Computed values

DFT-r2SCAN gives PuTa₄O₁₂ (I4/mmm) an energy above the convex hull of 54 meV per atom, a cohesive energy per atom of 7.19 eV/atom, a density ρ of 8.30 g cm⁻³ and a formation energy with SOC of -3.127 eV/atom.
r2SCAN+U predicts that Li₄CoCr₃O₈ (P2/m) has an energy above the convex hull of 5 meV per atom and a density ρ of 4.51 g cm⁻³.
r2SCAN+rVV10 predicts that Ca₂SiSe₄ (Ama2) has an energy above the convex hull of 26 meV per atom, a cohesive energy per atom of 4.39 eV/atom and a density ρ of 3.93 g cm⁻³.
r2SCAN+rVV10 predicts that SmHCl2 (R3m) (remark: 4f levels left out) has an energy above the convex hull of 0.0 meV per atom and a density ρ of 4.48 g cm⁻³.
DFT-r2SCAN gives Rb₂LiInH₆ (Fm3̄m) an energy above the convex hull of 35 meV per atom, a cohesive energy per atom of 2.15 eV/atom and a density ρ of 3.43 g cm⁻³.
r2SCAN+rVV10 gives Ba₅SrTe₆ (C2/m) an energy above the convex hull of 6 meV per atom, a cohesive energy per atom of 4.44 eV/atom, a density ρ of 5.06 g cm⁻³ and a formation energy with SOC of -2.089 eV/atom.
DFT-r2SCAN gives terbium orthophosphate (I4₁/amd) (remark: 4f levels left out) an energy above the convex hull of 0.0 meV per atom and a density ρ of 5.82 g cm⁻³.
r2SCAN+rVV10 gives potassium tetrathiovanadate(V) (Pnma) an energy above the convex hull of 0.0 meV per atom, a cohesive energy per atom of 3.89 eV/atom and a density ρ of 2.29 g cm⁻³.